Calculated properties

Th$_2$SeI$_2$ (space group #166) by PBEsol, harmonic → ratio of the lowest phonon gap's upper edge to its lower (1 if there is no gap) by PBEsol 1.18, zero-point energy by PBEsol 20.3 meV per atom, vibrational entropy at 298 K by PBEsol 230.5 J/(mol K)
Ba$_2$InSbSe$_5$ (space group #36) by PBEsol, harmonic → ratio of the lowest phonon gap's upper edge to its lower (1 if there is no gap) by PBEsol 1.05, zero-point energy by PBEsol 20.2 meV per atom, vibrational entropy at 298 K by PBEsol 398.7 J/(mol K)